DFT results

Within DFT-PBE, Ba1 Bi1 F5 [C2/c, monoclinic] is found to have a volume of 16.5 A^3/atom.
Within DFT-r2SCAN, B2 Ir2 Nb1 [Cc, monoclinic] is found to have a mass density of 14.36 g/cm3, a cohesive energy of the solid of 7.15 eV atom⁻¹ and a density of states at the Fermi level of 0.38 per eV per atom.
Within DFT-PBEsol, WRu2In [Fm-3m] is found to have a frequency of the lowest Γ-point optical mode (negative values denote imaginary frequencies) of 92.66 1/cm.
Within r2SCAN+U, Co1 F4 K1 [C2/c, monoclinic] is found to have a mass density of 3.50 g/cm3 and an E$_{hull}$ (compound itself excluded from the hull) of 13 meV per atom.
F1 O2 Os1 [C222$_1$, orthorhombic] was studied in r2SCAN+rVV10, where its mass density equals 8.97 g/cm3, its cohesive energy of the solid equals 5.15 eV atom⁻¹ and its density of states at the Fermi level equals 0.109 per eV per atom.
Within r2SCAN+rVV10 with independent particles and HSE06's gap, Cu1 K1 Te1 [P6$_3$/mmc, hexagonal] is found to have an electronic contribution to the relative permittivity at the independent-particle level of 6.16, a spread in the absorption edge across light polarizations of 1.78 eV, a photovoltaic efficiency limit for an absorber thickness of 500 nm of 26.8 % and a linear absorption coefficient at a wavelength of 589 nm of 4.27 per μm.
Within DFT-r2SCAN, Cu1 Ni4 Si3 Sr1 [Cmcm, orthorhombic] (spin polarization neglected) is found to have a mass density of 6.07 g/cm3, a cohesive energy of the solid of 4.75 eV atom⁻¹ and a density of states at the Fermi level of 0.40 per eV per atom.
Within DFT-HSE06, potassium aluminum tetrafluoride [P4/mbm, tetragonal] is found to have a theoretical E$_g$^dir of 9.57 eV.
Within DFT (LDA), Al1 B1 N2 [P$\bar{4}$m2, tetragonal] (+3% [001]/[100] shear strain) is found to have an electron effective mass of 0.42 m_e.
Bi2 F5 Na3 O2 [I4/mmm, tetragonal] was studied in DFT-r2SCAN, where its clamped-ion permittivity ε$_∞$ computed with the r2SCAN functional equals 2.99.
Mo1 N3 Nb2 [P$\bar{6}$m2, hexagonal] was studied in DFT-PBEsol, where its heat of formation equals -1.04 eV atom⁻¹.
Within DFT-HSE06, B1 H5 Mg1 [P2$_1$, monoclinic] is found to have a theoretical E$_g$^dir of 6.01 eV.
m-zirconium oxide (temperature: 600) was studied in Boltzmann equation in PET-MAD (on a structure that the potential relaxed and DFT didn't), where its Tr(κ$_L$)/3 at 600 K (BTE, ML interatomic potential) equals 5.10 W m⁻¹ K⁻¹, its κ$_L$ along the highest-κ$_L$ direction (BTE, MLIP, 600 K) equals 5.70 W m⁻¹ K⁻¹, its phonon thermal conductivity κ$_{ph}$ in the direction where it is lowest, from the Boltzmann equation with an ML potential at 600 K equals 4.40 W m⁻¹ K⁻¹, its ratio of maximum to minimum directional lattice thermal conductivity at 600 K from the Boltzmann transport equation with a machine learning interatomic potential equals 1.29, its isotopically pure mean κ$_L$ at 600 K (MLIP, BTE) equals 5.20 W m⁻¹ K⁻¹ and its mode-averaged relative phonon linewidth ⟨Γ/ω⟩ (MLFF + BTE, 600 K) equals 3.7 %.
Within DFT-PBEsol, C1 Hf1 Nb2 [P6$_3$/mmc, hexagonal] (remark: without LO-TO splitting) is found to have a highest optical phonon frequency at Γ of 632 1/cm.
Ge1 Ir1 Rb1 [P4/nmm, tetragonal] was studied in DFT-PBE, where its mass density equals 5.90 g/cm3, its cohesive energy of the solid equals 4.21 eV atom⁻¹ and its density of states at the Fermi level equals 0.27 per eV per atom.
Within r2SCANh, Cs2 Hf4 O9 [P2$_1$/m, monoclinic] is found to have a magnetic moment of 0.00 Bohr magnetons per atom.